| Compound | Symmetry | System | Functional | Remark | Result |
|---|---|---|---|---|---|
| Rh3Pt4Pd | C2/m | - | r2SCAN+D3(BJ) | - | density of electronic states g(E) within roughly 0.4 eV on either side of the Fermi level 1.522 states/eV per atom |
| InGaAl2N4 | I-4 | under biaxial strain of +3% in the (001) plane | optB86b-vdW | - | calculated minimum direct energy gap 1.877 eV |
| Th4Si2AsSe | I4/mmm | - | r2SCAN+rVV10 | - | V_zz at the Se nucleus -0.77 ×10²¹ V/m²; Se quadrupolar asymmetry parameter η_Q 0.00 |
| Ti0.72Nb0.28O2.14 glass | - | - | r2SCAN+rVV10 | a learned potential made the glass | harmonic c_V at 500 K 0.726 J g⁻¹ K⁻¹; harmonic c_V at 600 K 0.753 J g⁻¹ K⁻¹ |
| RbNaLiBi | R3m | - | HSE06 | - | calculated E_g (direct) 0.27 eV; calculated fundamental gap including spin–orbit effects 0.00 eV |
| Tl2MnGeTe4 | I-42m | - | r2SCAN+rVV10 | - | mean Tl on-site force constant 21 N/m; mean Mn on-site force constant 78 N/m; mean Ge on-site force constant 151 N/m; mean Te on-site force constant 80 N/m |
| ScMg8Pd6 | R-3 | - | r2SCAN | - | density of electronic states at ε_F 0.37 per eV per atom |
| CaMgGe | Pnma | p-type transport | r2SCAN+SOC | The undoped crystal's own electrons and holes change the coefficient by 10 μV/K or more up to 10¹⁸ per cm³ at 300 K, up to 10¹⁹ at 600 K and up to 10²⁰ at 900 K, and the second set's often at heavier doping and lower temperature too. Those values, of which some even have their sign reversed, hang on the gap, and on giving electrons and holes the same relaxation time. r2SCAN usually makes a gap too narrow. HSE06 gives these bands a gap of 0.27 eV | thermoelectric power (TEP) at 900 K with doping of 1e+18 per cubic centimetre -22 μV K⁻¹; thermoelectric power (TEP) at 900 K with doping of 1e+19 per cubic centimetre 12 μV K⁻¹; thermoelectric power (TEP) at 900 K with doping of 1e+20 per cubic centimetre 160 μV K⁻¹; thermoelectric power (TEP) at 900 K with doping of 1e+21 per cubic centimetre 95 μV K⁻¹ |
| K3UO2F5 | I4_1/a | - | r2SCAN | - | heat of formation -3.31 eV/atom |
| BaCu2SnSe3S | P1 | - | r2SCAN+rVV10 | - | m_e* (2° from [001]) 0.17 mₑ; electron effective mass along a direction 19° from [11−1] 0.27 mₑ; electron effective mass along a direction 18° from [1−10] 0.53 mₑ |
| Sr2PtZn3 | Fmmm | - | r2SCAN | - | elastic stiffness constant C11 52.6 GPa; elastic stiffness constant C12 33.2 GPa; elastic stiffness constant C13 32.3 GPa; elastic stiffness constant C22 87.3 GPa; elastic stiffness constant C23 49.0 GPa; elastic stiffness constant C33 87.0 GPa |
| HgAlInS2Te2 | C2 | - | r2SCAN | - | mean bond length between the Hg site and its 4 nearest neighbours 2.735 Å |
| Y2CoPt | Amm2 | - | r2SCAN | - | ρλ product along the least favorable axis 43.7 ×10⁻¹⁶ Ω m² |
| HfZr3CN3 | Pmm2 | - | r2SCAN | - | heat of formation -1.76 eV/atom |
| La2MgCu4Si3 | P-4m2 | - | r2SCAN | - | CIE 1976 lightness 74; a* (CIELAB colour) -1; CIELAB b* -1; metric chroma C*_ab 2 |
| cubic LaAlO3(110)/NbRuSb(110) heterostructure | - | - | r2SCAN+rVV10 with HSE06 band edges | - | VBM of LaAlO3 relative to NbRuSb -3.25 eV; CBM of LaAlO3 relative to NbRuSb 0.628 eV |
| HgAl2GeI8 | C2/m | - | r2SCAN+rVV10 | - | E_hull 91 meV atom⁻¹; cohesive energy E_c 2.50 eV/atom; mass per unit volume 4.52 g/cm^3; formation energy with SOC -0.481 eV/atom |
| LiMnGe | P6_3/mmc | - | r2SCAN | - | cell volume per atom 15.3 Å³/atom |
| CrP2Se6 | R3 | - | r2SCAN | - | rigidity modulus 9 GPa; elastic modulus 23 GPa |
| SrCa4Se5 | C2/m | - | r2SCAN and r2SCAN+rVV10 | - | electronic part of the relative permittivity (ε_el) 5.04; lattice contribution to the static dielectric constant 5.75; refr. index 2.24; birefringence magnitude 0.001; R (below E_g) 0.147; α_el 36.5 Å³ per formula unit |
| bismuth indate (BiInO3) | R3c | (02-21) surface | r2SCAN+rVV10 | - | γ_surf 1.16 J/m2 |
| Ga2SiTe | I-42d | temperature: 300 | r2SCAN+rVV10 | - | lattice thermal conductivity κ_L in the c direction at 300 K from the phonon BTE with the r2SCAN functional 11.25 W m⁻¹ K⁻¹ |
| TiCu2P | I41/amd | - | r2SCAN | - | mass per unit volume 6.73 g/cm^3; signed distance to the hull of all other phases (positive above) 27 meV atom⁻¹; cohesive energy E_c 4.60 eV/atom; N(E_F) 0.50 per eV per atom |
| Bi4Se3(0001) on top of SrCO3(100) | - | - | r2SCAN+rVV10 with HSE06 band edges | this method failed a lab check: a barrier's change between two metals on one substrate | Schottky barrier height for electrons 3.39 eV; Schottky barrier height for holes 3.01 eV |
| Ac2ZnO2 | I4/mmm | - | r2SCAN | - | bulk modulus 49 GPa |
| Ba3Ca2Ag3 | Cmcm | - | r2SCAN | - | calculated electronic band gap 0.00 eV |
| Sr2MgIr2Ga | Ibam | Mössbauer signal from 193Ir nuclei | r2SCAN | - | Ir Mössbauer shift δ (w.r.t. Ir metal) 1.46 mm/s |
| TaAu5 | C2/m | external pressure of 3 GPa | EAM (force field) | doubtful: it relaxed to a cell whose proportions differ from the given one's by over 8%; without LO-TO splitting | top zone-centre optical mode 132 cm-1 |
| Ni3AuBi8 | R-3 | - | SG4 | - | density of electronic states g(E) within roughly 0.4 eV on either side of the Fermi level 0.503 states/eV per atom |
| Ni(110) on top of Si2CN4(100) | - | - | r2SCAN+rVV10 | this method failed a lab check: work of separation | ideal work of separation 1.92 J/m2 |
| La2CoGeO6 | P2_1/c | temperature: 300 K | r2SCAN+U | - | κ_L 4.3 W m⁻¹ K⁻¹; lattice thermal conductivity κ_pure of isotopically pure material 4.3 W m⁻¹ K⁻¹; lattice thermal conductivity at a grain size of 100 nm 3.0 W m⁻¹ K⁻¹; lattice thermal diffusivity 1.5 mm²/s; isochoric heat capacity per unit volume 2.78 MJ/(m³ K); anharmonic phonon linewidth as a percentage of phonon frequency (weighted by heat capacity) 2.8 |
| Ba10Sb4O3 | I4/mmm | - | the bands' velocities (r2SCAN, with PBEsol's spin-orbit correction) | - | bare plasma frequency from the r2SCAN functional, after any correction for spin-orbit effects 2.05 eV |